CeY3N4 [P2/c, no. 13] by r2SCAN meta-GGA => volume of the conventional unit cell (16 atoms) 241.1 Å³
TaO2 [I4_1/a, no. 88] by PET-OMat-S (machine-learned potential) => unit cell volume (96 atoms) 1151 Å³, volume per atom 11.99 Å³
Pb2Zn3S2Te3 [R3m, no. 160] by HSE06 hybrid DFT => unit cell volume (hexagonal axes) 935.1 Å³, number of atoms in the cell 30
Mo3Co [Pm-3n, no. 223] by DFT (PBEsol) => unit-cell volume (8 atoms) 112.9 Å³
CsNaCu6S4 [C2/m, no. 12] by r2SCAN meta-GGA => cell volume 879.8 Å³, number of formula units Z 4
RhGa3 [P4_2/mnm, no. 136] by SCAN => conventional cell volume (Z = 4) 273.0 Å³
IrCo2Al [P4/mmm, no. 123] by DFT (PBEsol) => unit cell volume 47.22 Å³, number of atoms in the cell 4
MgGa2O4 [Cmcm, no. 63] by SG4 => unit cell volume (Z = 4) 263.9 Å³
PbSnO3 [R3c, no. 161] by r2SCAN meta-GGA => unit cell volume (hexagonal axes) 410.6 Å³, number of atoms in the cell 30, volume per atom 13.69 Å³
Mg3ZnO4 [P4/nmm] by DFT (PBEsol) => conventional cell volume (16 atoms) 151.1 Å³, volume per atom 9.445 Å³
NbZnCd2In3 [C2/m] by r2SCAN meta-GGA => cell volume V (Z = 2) 305.9 Å³
Cu3Au-type ZrIr3 by r2SCAN meta-GGA => unit cell volume (4 atoms) 61.88 Å³
PtPd2 [I4/mmm, no. 139] by DFT (PBEsol) => cell volume (6 atoms) 88.00 Å³, volume per atom 14.67 Å³
La2Cu [Cmcm, no. 63] by r2SCAN meta-GGA => unit cell volume 341.9 Å³, number of formula units Z 4
HfNb2N3 [Immm] by SevenNet-0 (machine-learned potential) => volume of the unit cell 136.5 Å³, number of formula units Z 2
InPN2 [P3m1, no. 156] by PBE+D3(BJ) => cell volume (Z = 1) 55.69 Å³
Pd3Pb4 [R-3m, no. 166] by r2SCAN meta-GGA => cell volume V (hexagonal axes) 495.8 Å³, number of formula units Z 3, volume per atom 23.61 Å³
Ba3PtO4 [I4/mmm, no. 139] by r2SCAN meta-GGA => conventional cell volume 291.4 Å³, number of formula units Z 2, volume per atom 18.21 Å³
ZrWO5 [P4/n] by r²SCAN+U => unit cell volume (14 atoms) 195.9 Å³, volume per atom 13.99 Å³
LaCmAu2 [Fm-3m, no. 225] by r2SCAN meta-GGA => volume of the conventional unit cell 409.8 Å³, number of atoms in the cell 16
Sc3Co3Ge2As [P-62m, no. 189] by r2SCAN meta-GGA => volume of the conventional unit cell 139.8 Å³, number of atoms in the cell 9
Gd2BiO4Cl [P4mm, no. 99] by BEEF-vdW => cell volume V (8 atoms) 144.3 Å³
Ga6P5As [P-4m2] by SCAN+rVV10 => unit cell volume 246.4 Å³, number of atoms in the cell 12
ordered Mg0.5Cd0.5Te [P-4m2, no. 115] by WC => volume of the conventional unit cell 273.4 Å³, number of atoms in the cell 8, volume per atom 34.17 Å³